{"compound": "Hf2VIr3", "space_group": "R-3m", "system": "193Ir Mössbauer spectrum", "method": "r²SCAN", "chemical isomer shift of Ir relative to iridium metal [mm/s]": 1.24}
{"compound": "LiAlC₂N₄", "space_group": "Pbcn, No. 60", "method": "r²SCAN", "highest polar longitudinal optical phonon frequency [1/cm]": 2311}
{"compound": "GaUCl5", "space_group": "C2/c", "method": "r2SCAN+U", "magnetization M [μ_B/atom]": 0.29}
{"compound": "hexagonal WC(101̄0) on tetragonal ZnGeAs₂(100)", "method": "r2SCAN+rVV10 with HSE06 band edges", "remark": "this method failed a lab check: a barrier's change between two metals on one substrate", "φBn [eV]": 0.58, "φBp [eV]": 0.44}
{"compound": "As14BeTe20", "space_group": "R-3", "method": "HSE06+D3(BJ)", "theoretical largest energy gap near the Fermi level [eV]": 0.460, "theoretical HOMO-LUMO energy gap ΔEHL [eV]": 0.000}
{"compound": "RuInSn", "space_group": "P4/nmm", "method": "r²SCAN", "density of states at the Fermi energy [per eV per atom]": 0.29}
{"compound": "ScSr₂GeSe₅", "space_group": "Cmc2₁, No. 36", "method": "r2SCAN+rVV10", "enthalpy of formation [eV per atom]": -1.66}
{"compound": "Sb₂O₂Te", "space_group": "I4/mmm, No. 139", "method": "HSE06", "lowest optical phonon frequency at Γ (imaginary shown as negative) [1/cm]": -118.9}
{"compound": "Pd₅Bi₂ intermetallic", "space_group": "Cccm, No. 66", "method": "r²SCAN", "lightness in the CIE L*a*b* color space": 83, "color coordinate a*": -1, "colour coordinate b*": 4, "chroma C*": 4}
{"compound": "orthorhombic MgGeN₂(100)/orthorhombic Pb₃O₄(100) heterointerface", "method": "r2SCAN+rVV10 with HSE06 band edges", "Ev(MgGeN₂) - Ev(Pb₃O₄) [eV]": 0.72, "Ec(MgGeN₂) - Ec(Pb₃O₄) [eV]": 3.15}
{"compound": "Ba₂OSe", "space_group": "Cmc2₁, No. 36", "method": "r2SCAN+rVV10", "elastic constant C44 [GPa]": 13.7, "elastic constant C55 [GPa]": 11.5, "elastic constant C66 [GPa]": 0.2}
{"compound": "gamma-CuTi-type AgTi", "system": "(001)-oriented surface, top layer Ag, then Ti", "method": "r²SCAN", "directionally averaged tensile surface stress [N/m]": 0.8}
{"compound": "strontium calcium nickel carbide (SrCaNi₂C₂)", "space_group": "Fmmm, No. 69", "method": "r²SCAN", "mean bond length at the Sr site for 4-fold coordination [Å]": 2.680}
{"compound": "potassium silver chromium bromide (KAgCrBr₆)", "space_group": "P312, No. 149", "method": "r2SCAN+U+rVV10", "unscreened plasma frequency [eV]": 0.55, "rms electron group velocity at EF [×10⁵ m/s]": 0.63, "product of resistivity and mean free path [×10⁻¹⁶ Ω m²]": 111, "lowest plasma frequency ωp [eV]": 0.50, "ωp,max [eV]": 0.58, "ρ0λ along the best axis [×10⁻¹⁶ Ω m²]": 110}
{"compound": "4H SiC(11-20) on R-3m Ba3P2O8(0001)", "method": "r2SCAN+rVV10 with HSE06 band edges", "Ev(SiC) - Ev(Ba₃P₂O₈) [eV]": 3.38, "Ec(SiC) - Ec(Ba₃P₂O₈) [eV]": -0.54}
{"compound": "zirconium indium nitride (Zr₂InN)", "space_group": "R3̄m, No. 166", "method": "r²SCAN", "bulk modulus B0 [GPa]": 139}
{"compound": "La₂Pd₂Ag intermetallic", "space_group": "P4/mbm, No. 127", "method": "r²SCAN", "optical absorption per unit volume of a small spherical particle in water between 400 and 700 nm [μm²/μm³]": 22, "optical absorption per unit volume of a small spherical particle in water between 700 and 1350 nm [μm²/μm³]": 6.2}
{"compound": "Nb₂Pt₉Al intermetallic", "space_group": "P4/mmm, No. 123", "method": "r²SCAN", "4d-projected local density of states at the Fermi level per eV per niobium atom": 1.91, "5d-projected local density of states at the Fermi level per eV per platinum atom": 0.31, "3p-projected local density of states at the Fermi level per eV per aluminum atom": 0.39}
{"compound": "manganese niobium oxide (Mn₃Nb₆O₁₁)", "space_group": "P3̄m1, No. 164", "method": "r2SCAN+U", "electron effective mass [m0]": 1.60}
{"compound": "scandium palladium germanide (ScPd₅Ge₂)", "space_group": "Immm, No. 71", "method": "r²SCAN", "density of states within about 0.4 eV of the Fermi energy [states/eV per atom]": 0.430}
{"compound": "sodium silver scandium chloride (NaAg₂ScCl₆)", "space_group": "R3, No. 146", "method": "G0W0+BSE", "electron–hole binding energy of the lowest direct excitonic state [eV]": 1.161, "energy of the first bright exciton [eV]": 4.086, "n at 589 nm including e–h interaction": 1.881}
{"compound": "C₈H₄₀N₄O₁₆P₄", "space_group": "P2₁/c, No. 14", "method": "r2SCAN+rVV10", "elastic constant C46 [GPa]": -2.6}
{"compound": "B20 CoSi", "method": "r²SCAN", "imaginary dielectric function ε2 (interband only) at 3 eV": 11, "imaginary dielectric function ε2 (interband only) at 5 eV": 12}
{"compound": "cubic BAs", "space_group": "F4̄3m, No. 216", "system": "Be_B–Hᵢ center", "method": "r²SCAN", "metastable acceptor level (0/-) above Ev [eV]": 1.26, "metastable double acceptor level (-/2-) above Ev [eV]": 1.16}
{"compound": "Pt₃Ga₇ intermetallic", "space_group": "Im3̄m, No. 229", "system": "n-type conduction", "method": "HSE06+SOC", "maximum S²σ/τ at 300 K [×10¹⁰ W/(m K² s)]": 0.088, "maximum S²σ/τ at 600 K [×10¹⁰ W/(m K² s)]": 0.084, "maximum S²σ/τ at 900 K [×10¹⁰ W/(m K² s)]": 0.15}
{"compound": "Ag₄Te₂SeS₅", "space_group": "Amm2, No. 38", "method": "r2SCAN+rVV10", "reflectance dip wavelength [nm]": 580, "reflectance at the local minimum of the reflection spectrum [%]": 31}
{"compound": "barium ruthenium germanide (BaRu₂Ge₂)", "space_group": "Fddd, No. 70", "method": "r2SCAN+SOC", "remark": "The undoped crystal's own electrons and holes change the coefficient by 10 μV/K or more up to 10²¹ per cm³ at 300 K, up to 10²¹ at 600 K and up to 10²¹ at 900 K, and the second set's often at heavier doping and lower temperature too. Those values hang on the overlap, and on giving electrons and holes the same relaxation time. HSE06 gives these bands no gap", "intrinsic electrical conductivity in the a direction divided by the relaxation time at 300 K [×10¹⁸ per Ω m s]": 59, "intrinsic electrical conductivity in the a direction divided by the relaxation time at 600 K [×10¹⁸ per Ω m s]": 65, "intrinsic electrical conductivity in the a direction divided by the relaxation time at 900 K [×10¹⁸ per Ω m s]": 75, "intrinsic electrical conductivity in the b direction divided by the relaxation time at 300 K [×10¹⁸ per Ω m s]": 81, "intrinsic electrical conductivity in the b direction divided by the relaxation time at 600 K [×10¹⁸ per Ω m s]": 86, "intrinsic electrical conductivity in the b direction divided by the relaxation time at 900 K [×10¹⁸ per Ω m s]": 94}
{"compound": "Y4Mo4O11", "space_group": "Pbam", "system": "(010) surface, ending in Y over Y and 4 O", "method": "r2SCAN+U", "E_surf [J m-2]": 1.53}
{"compound": "zinc oxide (ZnO)", "space_group": "P6₃mc, No. 186", "method": "AK13", "average ε∞": 3.821, "mean long-wavelength refractive index": 1.955, "measured": "ZnO (wurtzite, P63mc): electronic permittivity 3.7 (298 K); ZnO (zincite, P63mc): refractive index 2.013 (at 589 nm)"}
{"compound": "Ti₂TaRh₅ intermetallic", "space_group": "Pbam, No. 55", "method": "r²SCAN", "EFG Vzz (Ti) [×10²¹ V/m²]": -1.10, "titanium electric field gradient (EFG) asymmetry parameter": 0.66, "magnitude of CQ(Ti) [MHz]": 6.55, "highest pure quadrupole resonance frequency of titanium [MHz]": 1.34, "EFG Vzz (Ta) [×10²¹ V/m²]": 11.9, "tantalum electric field gradient (EFG) asymmetry parameter": 0.21}
{"compound": "MgCu4Sn", "space_group": "F-43m", "system": "Sb substituting for Sn, 1 in 4", "method": "r²SCAN", "substitution energy E_sub [eV]": 0.29}
{"compound": "silver platinum fluoride (Ag₂PtF₆)", "space_group": "R3̄, No. 148", "method": "r2SCAN+rVV10 and r2SCAN", "electron Fröhlich coupling constant": 7.23, "Frohlich coupling strength for holes": 8.88, "mean LO phonon frequency ωLO [meV]": 26}